{"compound": "trigonal FLa", "space_group": "No. 164", "method": "DFT (r2SCAN)", "density ρ [g/cm³]": 5.31, "energy relative to the most stable decomposition products [meV/atom]": 240, "cohesive energy of the solid [eV atom⁻¹]": 5.17}
{"compound": "tetragonal Ca4LaTe5", "space_group": "No. 139", "method": "DFT (r2SCAN)", "density ρ [g/cm³]": 4.74, "energy relative to the most stable decomposition products [meV/atom]": 18, "cohesive energy of the solid [eV atom⁻¹]": 4.25, "DOS(EF) [per eV per atom]": 0.20}
{"compound": "Cu2In", "space_group": "Cmcm", "system": "neutral Cu-on-In antisite, 36-atom cell, Cu-rich", "method": "hybrid DFT (HSE06)", "remark": "doubtful: it includes the strain energy of another functional's geometry", "E_f [eV]": 0.1}
{"compound": "SnNi3S2Se2", "space_group": "C2", "system": "neutral S-on-Sn antisite, 32-atom cell", "method": "vdW-DF", "DOS within ~0.4 eV of EF [states/eV per atom]": 0.781}
{"compound": "t-HfO2(100)/hexagonal gallium nitride (11-20) heterojunction", "method": "r2SCAN+rVV10 with HSE06 band edges", "VBO (film − the substrate) [eV]": -1.89, "CBO (film − the substrate) [eV]": 1.22, "lab value": "the interface of GaN with HfO2: valence band offset 0.3 eV (in size), conduction band offset 1.5 eV (HfO2's edge is the higher, ALD film, XPS)"}
{"compound": "K2TlGaCl4", "space_group": "P2/m", "method": "hybrid DFT (HSE06)", "calculated min. direct gap [eV]": 4.37, "calculated band gap including spin-orbit coupling [eV]": 4.26, "calculated spin-orbit-corrected direct band-gap energy [eV]": 4.28}
{"compound": "Ba3Sn2O5S2", "space_group": "I4/mmm", "method": "r2SCAN+rVV10, without spin-orbit coupling, over all directions", "effective mass of electrons [m₀]": 0.25}
{"compound": "BaMg2As2", "space_group": "I4/mmm", "method": "hybrid DFT (HSE06)", "calculated band-gap energy [eV]": 1.1}
{"compound": "monoclinic BSe3Tl3", "space_group": "No. 11", "system": "point defect Vac_Tl, 2e (0.19, 0.25, 0.02), under optimal growth conditions for forming this defect", "method": "r2SCAN+rVV10 with HSE06 band edges", "midgap formation energy [eV]": 0.27}
{"compound": "tetragonal BaP2RhRu", "space_group": "No. 119", "method": "DFT-PBEsol", "remark": "without LO-TO splitting", "maximum zone-center phonon frequency (no LO-TO splitting) [1/cm]": 401}
{"compound": "rhombohedral Al4As4CdSe (01-120) surface", "space_group": "No. 160", "system": "terminated by Se over CdAl4As4, from the bulk band edges", "method": "hybrid DFT (HSE06)", "surface electron affinity χ [eV]": 3.7}
{"compound": "hexagonal B4ErW", "space_group": "No. 191", "method": "DFT (r2SCAN)", "thermal-conductivity-weighted median phonon mean free path at room temperature from r2SCAN BTE calculations [nm]": 91.1, "four-phonon scattering fraction for heat-carrying modes at room temperature from the Boltzmann transport equation with r2SCAN [%]": 9.6}
{"compound": "orthorhombic CdO9P2V2", "space_group": "No. 62", "method": "hybrid DFT (HSE06)", "magnitude of the largest V magnetic moment within atomic spheres [μB]": 1.57}
{"compound": "tetragonal CuPt2Ti", "space_group": "No. 139", "method": "DFT-PBEsol", "minimum optical phonon frequency ω_min at the Γ point (imaginary modes negative) [1/cm]": 114.0}
{"compound": "Zr6CN3", "space_group": "R3", "method": "DFT (r2SCAN)", "real dielectric function ε1(633 nm)": 2.0, "imaginary part of the dielectric function at 633 nm": 12}
{"compound": "monoclinic MnSe4Zr", "space_group": "No. 10", "method": "r2SCAN+rVV10", "exfoliation energy [meV/Å^2]": 20.2, "per-atom exfoliation energy [meV/atom]": 78, "single-layer work function Φ [eV]": 5.50, "monolayer thickness between outermost atomic centers [Å]": 3.12, "interlayer distance in the bulk crystal [Å]": 6.05}